Simulation summary

AgCrSnSe2S2 (Imm2) by r2SCAN shifted to the HSE06 gap => refractive index at 589 nm (along a) 3.58, refractive index at 589 nm (along b) 3.76, refractive index at 589 nm (along c) 3.72
ZrZnGa<sub>2</sub> (P4/mmm) by r2SCAN => density of states within about 0.2 eV of the Fermi level 0.235 states/eV per atom, mean Fermi velocity 9.133 10⁵ m/s
Na<sub>6</sub>Ca<sub>3</sub>Ge<sub>3</sub>Se<sub>2</sub>Br<sub>16</sub> (P1), middle impurity pair by PBEsol => interaction energy of the pair (negative for attraction) -1.366 eV
Ti<sub>6</sub>CuBi<sub>2</sub> (P-62m) by r2SCAN => states at the Fermi level 0.69 per eV per atom
K<sub>3</sub>Pr<sub>2</sub>HoSe<sub>6</sub> (C2/m) by HSE06 (remark: 4f levels left out) => computed least direct gap 3.09 eV
Si<sub>17</sub>Se<sub>68.1</sub>Te<sub>14.9</sub> glass by r2SCAN+D3 (remark: a learned potential made the glass) => formation energy -0.169 eV/atom
CdZnTe<sub>2</sub> (P3m1), positive charge carriers (holes) by r2SCAN+SOC => highest power factor over relaxation time (with a coefficient of at least 100 microvolt per K, 300 K) 2.7 ×10¹⁰ W/(m K² s)
CaAg2F4 (Cmmm) by r2SCAN => elastic constant (C44) 14.6 GPa, elastic constant (C55) 10.0 GPa, elastic constant (C66) 8.9 GPa
CaNi2RhGa4 (R-3m) by r2SCAN => states at the Fermi level 0.43 per eV per atom
colquiriite-type LiCaNiF<sub>6</sub>, evaluated at temperature T = 300 K by r2SCAN+U => cubic forces at classical thermal displacements percent of harmonic 21, four phonon percent of heat carrying phonons scattering 8, tunnelling percent of conductivity 19
La3ScS6 (R-3) by r2SCAN+rVV10 => shear modulus 18.3 GPa, Young's modulus 50.0 GPa, Poisson ratio 0.37, density 3.97 g/cm³, hydrostatic bulk modulus 61.1 GPa, universal anisotropy index 1.3
Na<sub>2</sub>InO<sub>2</sub>F (Pmmn) by r2SCAN => field gradient Vzz (In) 12.1 ×10²¹ V/m², field gradient's asymmetry (In) 0.56, quadrupole coupling size (In) 225 MHz, highest NQR line (In) 36.5 MHz, field gradient Vzz (F) 0.30 ×10²¹ V/m², field gradient's asymmetry (F) 0.50